DFT results

We ran r2SCAN meta-GGA on RhIn₂ (No. 36) (+3% uniaxial strain along [001]) and found that its lowest Γ-point phonon frequency excluding acoustic modes (imaginary reported as negative) is 33.03 cm-1.
We ran r²SCAN+D3(BJ) on ordered In₀.₅Ga₀.₅Se₀.₅Te₀.₅ (No. 156) and found that its lowest Γ-point phonon frequency excluding acoustic modes (imaginary reported as negative) is 16.06 cm-1.
We ran DFT (PBEsol) on ZrVNbN3 (P3m1) and found that its lowest Γ-point phonon frequency excluding acoustic modes (imaginary reported as negative) is 135.1 cm-1.
We ran DFT (PBEsol) on Pt₆CdAg₃ (No. 6) (+2.25% biaxial strain in the (010) plane) and found that its lowest Γ-point phonon frequency excluding acoustic modes (imaginary reported as negative) is 31.27 cm-1.
We ran r2SCAN meta-GGA on K₃ClBr₂ (No. 164) (at 0.5 GPa) and found that its lowest Γ-point phonon frequency excluding acoustic modes (imaginary reported as negative) is 62.28 cm-1, its average ε∞ is 2.416, its long-wavelength refractive index n∞ averaged over polarisation directions is 1.554 and its ne − no is -0.002.
When La₄NiGa₃ (No. 25) is calculated with DFT (PBEsol), the lowest Γ-point phonon frequency excluding acoustic modes (imaginary reported as negative) is -28.71 cm-1.
When MnGa (No. 198) is calculated with PET-OMat-S (machine-learned potential), the lowest Γ-point phonon frequency excluding acoustic modes (imaginary reported as negative) is 86.87 cm-1.
We ran r2SCAN meta-GGA on AlGaTe3 (Cc) (-1% biaxial strain in the (100) plane) and found that its lowest Γ-point phonon frequency excluding acoustic modes (imaginary reported as negative) is 37.82 cm-1.
We ran r²SCAN+rVV10 on HfWSSe3 (P3m1) and found that its lowest Γ-point phonon frequency excluding acoustic modes (imaginary reported as negative) is 19.44 cm-1.
When HfTe₂ (No. 186) (on the lattice of TiTe2) is calculated with rVV10, the lowest Γ-point phonon frequency excluding acoustic modes (imaginary reported as negative) is 24.13 cm-1.
We ran PET-OMAD-S (machine-learned potential) on Cd5S2Te3 (I-4m2) and found that its lowest Γ-point phonon frequency excluding acoustic modes (imaginary reported as negative) is 28.99 cm-1, its orientation-averaged phonon thermal conductivity at 300 K is 3.417 W m⁻¹ K⁻¹, its lattice thermal conductivity κ⊥ (normal to c) at 300 K is 3.964 W m⁻¹ K⁻¹ and its average lattice thermal conductivity of the isotopically pure crystal at 300 K is 3.458 W m⁻¹ K⁻¹.
When In₅GaSb₆ (No. 156) is calculated with PET-MAD-S 1.6 (machine-learned potential), the lowest Γ-point phonon frequency excluding acoustic modes (imaginary reported as negative) is 22.37 cm-1, the orientation-averaged phonon thermal conductivity at 300 K is 9.649 W m⁻¹ K⁻¹, the lattice thermal conductivity κ⊥ (normal to c) at 300 K is 10.13 W m⁻¹ K⁻¹, the c-axis κ_lat at 300 K is 8.691 W m⁻¹ K⁻¹ and the average lattice thermal conductivity of the isotopically pure crystal at 300 K is 9.710 W m⁻¹ K⁻¹.